DFT results

ScAu6Zn (space group Cm, No. 8) by PBEsol -> calculated energy band gap 0.00 eV
3C-SiC channel with an amorphous ZrO2 dielectric by r2SCAN (remark: a learned potential made the glass; this method failed its lab check) -> dielectric film density 5.262 g/cm^3, high-frequency dielectric constant of the insulator 4.525
Zr2BTe (space group R-3m, No. 166) by HSE12s (remark: without LO-TO splitting) -> ω_max(Γ) 520 cm⁻¹
amorphous Si30Te70 oxide by r2SCAN+rVV10 (remark: a learned potential made the glass; this method failed its lab check; its conductivities tend to be low) -> Allen-Feldman thermal conductivity at 100 K 0.312 W m-1 K-1, Allen-Feldman thermal conductivity at 150 K 0.401 W m-1 K-1, Allen-Feldman thermal conductivity at 200 K 0.460 W m-1 K-1, Allen-Feldman thermal conductivity at 250 K 0.503 W m-1 K-1, Allen-Feldman thermal conductivity at 400 K 0.575 W m-1 K-1, Allen-Feldman thermal conductivity at 500 K 0.599 W m-1 K-1